Simulation summary

Crystal & Space group & System & Method & Remark & Result \\
\hline
tetragonal Al$_{2}$CS & P$\bar{4}$m2 & - & r²SCAN & - & pressure coefficient of the band gap dE_g/dP -3.7 meV/GPa; computed dE_g/d ln V 0.46 eV; computed change in the smallest direct energy gap per unit volumetric strain -0.72 eV; modulus of hydrostatic compression 123 GPa \\
titanite-type CaO$_{5}$Si$_{2}$ & C2/c & - & r²SCAN & - & electron effective mass 0.48 m_e \\
Mn2Pd4AlSn & R-3m & - & r²SCAN & - & C$_{11}$ 233 GPa; C$_{12}$ 113 GPa; C$_{13}$ 96.0 GPa; C$_{33}$ 232 GPa; C$_{44}$ 40.4 GPa; C$_{14}$ -29.0 GPa \\
rhombohedral B$_{4}$C & - & - & r²SCAN & - & ΔE(VB1–VB2) 0.00 eV \\
monoclinic CuHgI$_{3}$ & C2/m & - & r2SCAN+rVV10 & - & formation energy from the elements -0.2 eV atom⁻¹ \\
monoclinic ordered PbCdS$_{1.5}$Te$_{0.5}$(010) surface & Cm & 4.1 Å thick film & PET-MAD-S 1.6 (machine-learned potential) & doubtful: the cells may differ in a second way, such as a distortion that only some of them made, so their differences needn't come from the stated change & surface energy σ 0.2 J/m² \\
hexagonal Ge$_{7}$Pt$_{9}$Sc$_{5}$ & P$\bar{6}$ & - & r²SCAN & - & Pt–Ge nearest-neighbor distance 2.40 Å; Sc–Ge nearest-neighbor distance 2.83 Å \\
film of ZnGeAs$_{2}$(100) on CuBr(100), coincidence cell 2 & - & - & r2SCAN+rVV10 with dielectric-dependent hybrid r2SCAN band edges & not checked against measurements & barrier height for holes going from ZnGeAs$_{2}$ to CuBr 0.59 eV; barrier height for electrons going from CuBr to ZnGeAs$_{2}$ -1.11 eV \\
Ba2Pd6InB & R-3m & - & r²SCAN & - & DOS(E$_{F}$) 0.41 per eV per atom \\
trigonal Br$_{6}$CsGaZr & P$\bar{3}$1c & - & r2SCAN+rVV10 shifted to the HSE06 gap & - & lowest photon energy with direct absorption coefficient α$_{dir}$ ≥ 1 μm⁻¹ 2.89 eV; computed excess of the optical onset over the energy gap 0.02 eV; lowest photon energy with direct absorption coefficient α$_{dir}$ ≥ 10 μm⁻¹ 2.89 eV; direct-transition absorption coefficient α(589 nm) 0.00 per μm; limiting efficiency of a 0.5-micrometre-thick solar cell based on the direct absorption spectrum 3.8 % \\
orthorhombic Ba$_{2}$InSbSe$_{5}$ & Cmc2$_{1}$ & - & vdW-DF3-opt2 & - & formation energy from the elements -1.2 eV atom⁻¹ \\
orthorhombic AgInS$_{2}$ & - & tin atom occupying an indium lattice site & HSE06 & - & (0/+1) level relative to the valence band maximum 1.58 eV; (0/+1) level's depth below the conduction band minimum 0.02 eV; (-1/0) level relative to the valence band maximum 1.58 eV; (-1/0) level's depth below the conduction band minimum 0.02 eV \\